Task: estimate the DFT-PBEsol result for SnPTe3 (space group No. 11).
Answer: unit cell volume 288.6 Å³ and number of formula units Z 2

Task: estimate the PET-OMat-S (machine-learned potential) result for FeCo2Ni2Pt (space group No. 8).
Answer: cell volume V 284.4 Å³, number of formula units Z 4 and volume per atom 11.85 Å³

Q: What does DFT-r2SCAN give for calcite-type CoCO3?
A: The volume of the conventional unit cell (hexagonal axes, 30 atoms) is 277.6 Å³.

Task: estimate the DFT-PBEsol result for La4AlSiNO8 (space group No. 14).
Answer: conventional cell volume (60 atoms) 923.0 Å³ and volume per atom 15.38 Å³

Task: estimate the MACE-MPA-0 (machine-learned potential) result for Al3In2GaP4As2 (space group Cm).
Answer: unit cell volume (24 atoms) 562.4 Å³

Q: What does DFT-PBEsol give for Ta2Nb4C3 (space group No. 8)?
A: The cell volume V is 247.4 Å³ and the number of atoms in the cell is 18.

Q: What does PW91 give for B4 ZnO?
A: The unit cell volume (4 atoms) is 49.37 Å³.

Q: What does DFT-PBEsol give for Ga3As2Sb (space group No. 156)?
A: The volume of the conventional unit cell (Z = 1) is 149.2 Å³.

Q: What does DFT-r2SCAN give for Tb3Rh4In (space group No. 123)?
A: The unit cell volume (Z = 1) is 152.0 Å³.

Q: What does r2SCAN+U give for MgFeInO4 (space group No. 74)?
A: The unit cell volume (28 atoms) is 323.4 Å³ and the volume per atom is 11.55 Å³.

Task: estimate the DFT-r2SCAN result for Co3Pt (space group No. 139).
Answer: cell volume 97.20 Å³ and number of atoms in the cell 8

Task: estimate the DFT-r2SCAN result for Ba4Tm6O13 (space group No. 45).
Answer: cell volume 1535 Å³ and number of formula units Z 4

Task: estimate the rVV10 result for Ta2NiAl3 (space group No. 166).
Answer: volume of the unit cell (hexagonal axes) 270.1 Å³, number of atoms in the cell 18 and volume per atom 15.01 Å³

Q: What does SevenNet-0 (machine-learned potential) give for Bi2O3 (space group No. 167)?
A: The conventional cell volume (hexagonal axes, Z = 6) is 501.5 Å³.

Task: estimate the DFT-r2SCAN result for Ru3Cu (space group No. 25).
Answer: volume of the unit cell 52.65 Å³, number of atoms in the cell 4 and volume per atom 13.16 Å³

Q: What does DFT-r2SCAN give for Nd2UO6 (space group No. 164)?
A: The volume of the conventional unit cell is 124.9 Å³, the number of atoms in the cell is 9 and the volume per atom is 13.88 Å³.

Task: estimate the DFT-PBEsol result for VMn2 (space group I4/mmm).
Answer: conventional cell volume 66.61 Å³, number of formula units Z 2 and volume per atom 11.10 Å³

Task: estimate the DFT-PBEsol result for SrPbSSe (space group No. 123).
Answer: cell volume 110.8 Å³, number of formula units Z 1 and volume per atom 27.69 Å³

Q: What does DFT-PBEsol give for Ga4PAsSb2 (space group No. 156)?
A: The conventional cell volume is 199.0 Å³ and the number of atoms in the cell is 8.

Q: What does rev-vdW-DF2 give for ZrSn3SSe7 (space group Cm)?
A: The volume of the conventional unit cell is 618.4 Å³ and the number of formula units Z is 2.

Task: estimate the PET-OMat-S (machine-learned potential) result for InAlO3 (space group No. 161).
Answer: unit cell volume (hexagonal axes) 316.3 Å³ and number of formula units Z 6

Task: estimate the r2SCAN+U result for K2MnO4 (space group Pnma).
Answer: conventional cell volume (Z = 4) 457.2 Å³

Task: estimate the r2SCAN+D4 result for GeSe2 (space group No. 72).
Answer: conventional cell volume 355.7 Å³ and number of formula units Z 4

Q: What does DFT-PBEsol give for SnSiO4 (space group No. 65)?
A: The unit cell volume is 119.4 Å³ and the number of atoms in the cell is 12.

Task: estimate the MACE-MPA-0 (machine-learned potential) result for GaAlO3 (space group No. 62).
Answer: volume of the conventional unit cell 182.1 Å³ and number of atoms in the cell 20

Task: estimate the DFT-PBEsol result for Ru6BSi2 (space group No. 189).
Answer: volume of the unit cell (9 atoms) 109.7 Å³

Task: estimate the DFT-PBEsol result for Cd2HgS3 (space group No. 156).
Answer: volume of the unit cell (Z = 1) 149.6 Å³

Q: What does DFT-HSE06 give for Ta2W4Nb (space group No. 166)?
A: The volume of the unit cell (hexagonal axes) is 347.7 Å³ and the number of formula units Z is 3.

Q: What does DFT-PBE give for cubic GeTe (space group Fm-3m)?
A: The unit cell volume (Z = 4) is 217.3 Å³.

Task: estimate the DFT-PBEsol result for MgGa2SiN4 (space group I-42m).
Answer: unit-cell volume (16 atoms) 175.5 Å³ and volume per atom 10.97 Å³

Task: estimate the DFT-PBEsol result for YGa3 (space group No. 194).
Answer: unit-cell volume 149.8 Å³ and number of formula units Z 2

Task: estimate the r2SCAN+U+rVV10 result for CoInTeO5 (space group No. 11).
Answer: unit cell volume 434.9 Å³ and number of formula units Z 4